First-principles data

[r2SCAN+rVV10] Y₆PTe₃S₂ (space group C2/m, No. 12): E_above_hull = 19 meV/atom, cohesive energy (E_coh) = 5.52 eV atom⁻¹, DOS at EF = 0.30 per eV per atom, band-structure Sommerfeld coefficient γ_band = 8.4 mJ/(mol K²), density = 5.58 g/cc, DFT+SOC formation energy = -1.910 eV atom⁻¹
[r2SCAN] Ag-Zn-Al compound AgZnAl (space group Imm2, No. 44): E_above_hull = 46 meV/atom, cohesive energy (E_coh) = 2.64 eV atom⁻¹, DOS at EF = 0.20 per eV per atom, band-structure Sommerfeld coefficient γ_band = 1.41 mJ/(mol K²), density = 7.03 g/cc